Computed values

| Compound | Space group | Theory | Result |
|---|---|---|---|
| YRh3 | P63/mmc | DFT (r2SCAN) | dNN(Rh–Rh) 2.60 Å; dNN(Y–Rh) 2.99 Å |
| KPdHCl6 | P-1 | r2SCAN+rVV10 | dNN(H–Cl) 1.56 Å; dNN(Pd–Cl) 2.33 Å; dNN(K–Cl) 3.28 Å |
| La8Pd5Au | I-4 | DFT (r2SCAN) | dNN(La–Pd) 2.91 Å; dNN(La–Au) 3.03 Å |
| Ag6Ga3Al2 | R-3m | DFT (r2SCAN) | dNN(Ag–Al) 2.76 Å; dNN(Ag–Ga) 2.82 Å |
| Rb2TlCdBr6 | P21/c | r2SCAN+rVV10 | dNN(Cd–Br) 2.75 Å; dNN(Tl–Br) 2.92 Å; dNN(Rb–Br) 3.45 Å |
| Sn2P5O15 | Pc | DFT (r2SCAN) | dNN(P–O) 1.47 Å; dNN(Sn–O) 2.13 Å |
| WNi12Zn3 | P4/mmm | DFT (r2SCAN) | dNN(Ni–Zn) 2.48 Å; dNN(Ni–Ni) 2.50 Å; dNN(W–Ni) 2.51 Å |
| RbNH2SO3 | Pbca | DFT (r2SCAN) | dNN(N–H) 1.02 Å; dNN(S–O) 1.46 Å; dNN(Rb–O) 2.95 Å |
| La2Ir3CuSn4 | P-4m2 | DFT (r2SCAN) | dNN(Ir–Sn) 2.59 Å; dNN(Cu–Sn) 2.64 Å; dNN(La–Ir) 3.45 Å |
| Cm3SiS6Cl | P21 | DFT (r2SCAN) | dNN(Si–S) 2.10 Å; shortest Cm–S bond length 2.72 Å; shortest Cm–Cl bond length 2.86 Å |
| quadruple perovskite CaCu3Fe4O12 | Im-3 | r2SCAN+U | dNN(Cu–O) 1.86 Å; dNN(Fe–O) 1.98 Å; dNN(Ca–O) 2.61 Å |
| TaRhGa | P63/mmc | DFT (r2SCAN) | dNN(Rh–Ga) 2.56 Å; dNN(Ta–Ta) 2.66 Å |